With r2SCAN+U, we obtain for Pu2SiO5 (C2/c) a Bader volume averaged over Pu sites of 19.0 Å³, a Bader volume averaged over Si sites of 2.8 Å³ and a Bader volume averaged over O sites of 15.8 Å³.